Computed values

## Li3PrBi2 [P-3m1, no. 164]
HSE06 results
undoped conductivity σ along lattice vector a divided by scattering time τ at room temperature: 1.9 ×10¹⁸ per Ω m s
undoped conductivity σ along lattice vector a divided by scattering time τ at 600 K: 4.3 ×10¹⁸ per Ω m s
undoped conductivity σ along lattice vector a divided by scattering time τ at 900 K: 7.9 ×10¹⁸ per Ω m s
undoped conductivity σ along lattice vector c divided by scattering time τ at room temperature: 5.4 ×10¹⁸ per Ω m s
undoped conductivity σ along lattice vector c divided by scattering time τ at 600 K: 10 ×10¹⁸ per Ω m s
undoped conductivity σ along lattice vector c divided by scattering time τ at 900 K: 16 ×10¹⁸ per Ω m s

## LaYZn2As2O2 [P4mm]
HSE06 + SOC results
undoped conductivity σ along lattice vector a divided by scattering time τ at 900 K: 0.00099 ×10¹⁸ per Ω m s
undoped conductivity σ along lattice vector c divided by scattering time τ at 900 K: 0.00017 ×10¹⁸ per Ω m s

## Ba3AlP3 [Cmce, no. 64]
HSE06 + SOC results
undoped conductivity σ along lattice vector a divided by scattering time τ at 900 K: 0.00097 ×10¹⁸ per Ω m s
ratio of b-axis electrical conductivity to relaxation time at 900 K without doping: 0.0026 ×10¹⁸ per Ω m s
undoped conductivity σ along lattice vector c divided by scattering time τ at 900 K: 0.0031 ×10¹⁸ per Ω m s

## sulphotsumoite (Bi3Te2S)
HSE06 + SOC results
intrinsic conductivity normalised by the relaxation time τ at room temperature: 2.6 ×10¹⁸ per Ω m s
intrinsic conductivity normalised by the relaxation time τ at 600 K: 7.0 ×10¹⁸ per Ω m s
intrinsic conductivity normalised by the relaxation time τ at 900 K: 11 ×10¹⁸ per Ω m s